Calculated properties

amorphous Se₈₇Sn₁₃ | r²SCAN with HSE06's shift (remark: a learned potential made the glass) | n (λ = 1550 nm): 2.703